Q: What does r²SCAN+rVV10 give for CrPS4 (space group C2/m) (300 K)?
A: The frequency at 50% cumulative lattice thermal conductivity is 54 cm^-1 and the frequency at 90% cumulative lattice thermal conductivity is 145 cm^-1.

Q: What does DFT-r2SCAN give for La3Al4Si6 (space group P-3m1)?
A: The real part of the dielectric function at 633 nm is 7.8 and the imaginary relative permittivity (2nk) at 633 nm is 14.

Task: estimate the DFT-r2SCAN result for Mg3Ni2Si3 (space group Cmcm).
Answer: volume-normalised absorption cross-section of a small spherical particle in water over 400–700 nm 16 μm²/μm³ and volume-normalised absorption cross-section of a small spherical particle in water over 700–1350 nm 5.4 μm²/μm³

Task: estimate the DFT-PBEsol result for a neutral xenon interstitial defect (Xe_{i}) in BaMg2As2O8 (space group R-3) (52-atom cell, μ_i = μ_i(pure element)) (remark: doubtful: the cell isn't fully relaxed).
Answer: formation enthalpy 5.34 eV